Calculations on K2TiSb2Se6 (space group C2/m) with DFT-HSE06 yield a theoretical smallest direct band-gap energy E<sub>g</sub>,dir of 1.04 eV, a theoretical band gap including spin-orbit coupling of 0.96 eV and a theoretical E<sub>g</sub>^dir (with SOC) of 1.00 eV. Calculations on pyrochlore Tl<sub>2</sub>Pt<sub>2</sub>O<sub>7</sub> with r2SCAN + spin-orbit coupling (remark: The undoped crystal's own electrons and holes change the coefficient by 10 μV/K or more up to 10¹⁹ per cm³ at 900 K, and the second set's often at heavier doping and lower temperature too. Those values hang on the gap, and on giving electrons and holes the same relaxation time. r2SCAN usually makes a gap too narrow. HSE06 gives these bands a gap of 1.70 eV) yield an intrinsic Seebeck coefficient at 600 K with DOS scattering of -698 uV/K and an intrinsic Seebeck coefficient at 900 K with DOS scattering of -488 uV/K. With r2SCAN+rVV10, we obtain for tetragonal La<sub>7</sub>Bi<sub>2</sub>SbN<sub>2</sub> (space group I4/mmm) an unscreened Drude plasma energy of 3.21 eV, a minimum unscreened plasma energy over polarizations of 1.35 eV, a lowest plasmon energy of 11.06 eV, a percentage of solar radiation absorbed by an opaque slab of 54 %, a VLT (10 nm film) of 46 % and a width of the photon-energy range with hyperbolic dispersion of 0.00 eV. Calculations on the (110) surface of Nb3Cr (space group Fm-3m) (6.7 Å film) with r2SCAN+SOC yield a theoretical E<sub>gap</sub> of 0.0 eV. Calculations on rhombohedral Zr<sub>3</sub>Fe<sub>8</sub>Ir (space group R3m) with DFT-r2SCAN yield a log-log slope of magnetic moment versus volume of 0.94 and a B of 158 GPa. With r2SCAN+rVV10, we obtain for orthorhombic Cs<sub>2</sub>LiCuCl<sub>4</sub> (space group Fddd) an electron effective mass along b of 0.40 m₀, an electron effective mass along [100] of 0.42 m₀ and an electron effective mass along c of 0.43 m₀. Calculations on rhombohedral PbY<sub>2</sub>CdO<sub>6</sub> (space group R3) with DFT-r2SCAN yield a theoretical E<sub>g</sub>^dir (with SOC) of 1.97 eV. With DFT-r2SCAN, we obtain for cubic Ca<sub>2</sub>OsH<sub>6</sub> (space group Fm-3m) (at 300 K) a lattice thermal conductivity (k<sub>L</sub>) of 14 W/m-K, a phonon thermal conductivity of the isotopically pure crystal of 15 W/m-K, a lattice contribution to the thermal conductivity with 100 nm grains of 9.4 W/m-K, a lattice contribution to the thermal diffusivity of 7.4 mm²/s and a constant-volume heat capacity of 1.95 MJ/(m³ K). With DFT-r2SCAN, we obtain for monoclinic K<sub>2</sub>Pd(CO<sub>3</sub>)<sub>2</sub> (space group C2/m) an energy separation between the two highest valence bands of 0.50 eV. Calculations on monoclinic Ca<sub>2</sub>CuF<sub>8</sub> (space group C2/m) with DFT-r2SCAN yield a C<sub>46</sub> of 9.2 GPa. With DFT-r2SCAN, we obtain for tetragonal ScPtAg<sub>2</sub> (space group I4/mmm) a Fermi-level density of states g(E<sub>F</sub>) in the presence of SOC of 0.34 per eV per atom. With DFT-r2SCAN, we obtain for monoclinic Ca<sub>3</sub>Ag<sub>4</sub>Al<sub>2</sub> (space group C2/m) (remark: metallic, and in good metals electrons carry most of the heat) a ratio of bulk to shear moduli (K/G) of 2.46, a longitudinal wave speed c<sub>L</sub> of 4.07 km/s, a v<sub>t</sub> of 2.09 km/s, a mean sound velocity v<sub>m</sub> of 2.34 km/s, a θ<sub>Debye</sub> of 245 K and a minimum lattice thermal conductivity of 0.57 W/m-K. Calculations on a randomly substituted solid solution of MoSeTe (space group P6<sub>3</sub>/mmc) with r2SCAN+rVV10 yield a mean Mo–Se NN distance of 2.54 angstrom and a mean Mo–Te NN distance of 2.71 angstrom. Calculations on cubic Ti<sub>3</sub>TaN (space group Pm-3m) with PBEsol+DMFT at 600 K with a fixed double counting yield a DMFT magnetic-ion character of the band-edge states (lesser of the two edge values, 0 if there is no gap or a broad band defines it) of 0.00 %. Calculations on monoclinic AgAlP<sub>2</sub>Se<sub>6</sub> (space group C2) with r2SCAN + spin-orbit coupling yield an undoped Seebeck coefficient along the best-conducting direction at 900 K of -427 uV/K, an intrinsic S at T = 900 K along the principal axis with the second-largest σ of -553 uV/K and a thermopower S at 900 K (undoped, direction of third-highest electrical conductivity) of -270 uV/K. With DFT-r2SCAN, we obtain for monoclinic Ag<sub>2</sub>ZnGeSe<sub>2</sub>Te<sub>2</sub> (space group C2) (remark: doubtful: the gap is so narrow that the bands may be crossed or inverted) a theoretical E<sub>gap</sub> of 0.1 eV. Calculations on Pm2AgHg (space group Fm-3m) with r2SCAN+rVV10 yield a ΔE<sub>f</sub> of -0.4 eV atom⁻¹. With r2SCAN+rVV10, we obtain for a Fe (110) coating on Na<sub>2</sub>O (111) (antifluorite type) (remark: this method failed a lab check: a work of adhesion's change between two substrates) a separation work of 0.60 J/m^2, a work of adhesion (capped at twice the metal surface energy) of 0.60 J/m^2 and an equilibrium contact angle of 142 degrees. Calculations on rhombohedral GeSbTe<sub>3</sub> (space group R3m) with DFT-r2SCAN yield a superconducting energy gap of 0.11 meV, a λ<sub>L</sub> of 68 nm, a coherence length of 680 nm, a renormalized Sommerfeld coefficient γ<sub>0</sub>(1 + λ<sub>ep</sub>) of 8.7 mJ/(K² mol of formula units), a D(E<sub>F</sub>) including both spins of 0.48 per eV per atom and a free-carrier plasma frequency of 3.6 eV. With r2SCAN+rVV10 with HSE06 band edges, we obtain for the F<sub>Te</sub> defect in rhombohedral Mg<sub>4</sub>TeSe<sub>3</sub> (space group R3m) (in the growth that favours it most) a formation energy ΔE<sub>f</sub> with the Fermi level at the center of the bandgap of 0.78 eV. Calculations on trigonal CaMg<sub>2</sub>Bi<sub>2</sub> (space group P-3m1) with r2SCAN+rVV10 yield a ΔE<sub>f</sub> of -0.7 eV atom⁻¹. Calculations on tetragonal FeInF<sub>3</sub> (space group I4/mcm) with r2SCAN+U shifted to the HSE06 gap yield an ordinary refractive index at 589 nm of 2.00 and a RI at 589 nm (along c) of 1.98. With r2SCAN shifted to the HSE06 gap, we obtain for rhombohedral LaCuO<sub>3</sub> a theoretical onset energy in excess of the band gap E<sub>g</sub> of 0.61 eV, a direct absorption onset at α = 10 μm⁻¹ of 2.40 eV, a 589 nm absorption coefficient due to k-conserving transitions of 0.00 per μm and an ideal solar cell efficiency for a 0.5 μm thick absorber with direct absorption only of 10.6 %. Calculations on Ag3GeF6 (space group Pnnm) with DFT-r2SCAN yield a (ρλ)_max (worst transport axis) of 49.1 ×10⁻¹⁶ Ω m². Calculations on monoclinic C<sub>5</sub>H<sub>12</sub>BrNO (space group P2<sub>1</sub>/m) with DFT-HSE06 yield a theoretical E<sub>gap</sub> of 6.3 eV. Calculations on cubic K<sub>4</sub>Cu<sub>3</sub>CdF<sub>12</sub> (space group Im-3m) with r2SCAN+U yield a ΔE<sub>f</sub> of -2.5 eV atom⁻¹. With DFT-r2SCAN, we obtain for BaScIrO6 (space group P312) a hole effective mass in the ab plane of 13 m₀ and a m<sub>h</sub>* along c of 5.0 m₀. Calculations on orthorhombic NaInSn<sub>2</sub> (001) (space group P2<sub>1</sub>2<sub>1</sub>2<sub>1</sub>) with DFT-r2SCAN yield a surface energy per unit area of 0.4 J/m^2. With r2SCAN+rVV10, we obtain for InRbCl2F2 (space group P4/mmm, No. 123) an electron effective mass in the ab plane of 0.54 m₀ and an electron effective mass along c of 0.29 m₀. Calculations on mobile holes (h⁺) in cubic cadmium indium sulfide with r2SCAN + spin-orbit coupling yield a thermoelectric power at 900 K and a carrier density of 1e+18 cm⁻³ of 836 uV/K, a thermoelectric power at 900 K and a carrier density of 1e+19 cm⁻³ of 638 uV/K, a thermoelectric power at 900 K and a carrier density of 1e+20 cm⁻³ of 440 uV/K and a thermoelectric power at 900 K and a carrier density of 1e+21 cm⁻³ of 243 uV/K. With r2SCAN shifted to the HSE06 gap, we obtain for orthorhombic SrZnS<sub>2</sub> (space group Pnma) a direct absorption onset at α = 1 μm⁻¹ of 3.95 eV, a theoretical onset energy in excess of the band gap E<sub>g</sub> of 0.21 eV, a direct absorption onset at α = 10 μm⁻¹ of 4.39 eV, a 589 nm absorption coefficient due to k-conserving transitions of 0.00 per μm and an ideal solar cell efficiency for a 0.5 μm thick absorber with direct absorption only of 0.1 %. With DFT-r2SCAN, we obtain for monoclinic Na<sub>3</sub>CeRh<sub>2</sub>Se<sub>6</sub> (space group C2/m) a mean Bader charge on sodium atoms of 0.84 e, a mean Bader charge on cerium atoms of 1.78 e, a mean Bader charge on rhodium atoms of 0.39 e and a mean Bader charge on selenium atoms of -0.85 e.